Computed values

crystal & space group & system & theory & a* & b* value & C*$_{ab}$ & total solar absorptance of a smooth, flat surface [%] & light transmittance τ$_v$ of a layer of thickness 200 nm under daylight illumination [%] & width of the hyperbolic energy window [eV] \\
\hline
Na$_2$TlW$_2$Mo$_2$O$_{12}$ & P4$_2$/nnm, tetragonal & wavelength: 555, thickness: 200 & DFT (PBEsol) & 14 & -14 & 20 & 51 & 10 & 0.00 \\